Within r2SCAN meta-GGA, LaAuIn5 (space group P4/mmm) is found to have a DOS at E_F of 0.40 per eV per atom.
Fe4Pt (space group I4/m) was studied in r2SCAN meta-GGA, where its DOS at E_F equals 0.53 per eV per atom.
Within r2SCAN meta-GGA, VPt9Zn2 (space group P4/mmm) is found to have a DOS at E_F of 0.79 per eV per atom.
Pt2TeSe (space group R3m) was studied in r²SCAN+rVV10, where its DOS at E_F equals 0.48 per eV per atom.
CaYPd2 (space group Fm-3m) was studied in r2SCAN meta-GGA, where its DOS at E_F equals 0.49 per eV per atom.
Pd2Au2Zn7 (space group C2/m) was studied in r2SCAN meta-GGA, where its DOS at E_F equals 0.26 per eV per atom.
Sc2W4Si5 (space group Ibam) was studied in r2SCAN meta-GGA, where its DOS at E_F equals 0.43 per eV per atom.
La4CSb2 (space group I4/mmm) was studied in r²SCAN+rVV10, where its DOS at E_F equals 0.81 per eV per atom.
AuScTe2 (space group Amm2) was studied in r²SCAN+rVV10, where its DOS at E_F equals 0.18 per eV per atom.
Within r2SCAN meta-GGA, Tm2Ni3Si5 (space group Ibam) is found to have a DOS at E_F of 0.25 per eV per atom.
Ba2Ag3InSb4 (space group P-4m2) was studied in r²SCAN+rVV10, where its DOS at E_F equals 0.22 per eV per atom.
Within r²SCAN+rVV10, K3CePu3Se8 (space group R-3m) is found to have a DOS at E_F of 0.90 per eV per atom.